formula  symmetry  method  E<sub>inv</sub> (r2SCAN, negative for inverted bands) [eV]
GaAsSe  R-3m  r2SCAN with spin-orbit coupling  0.59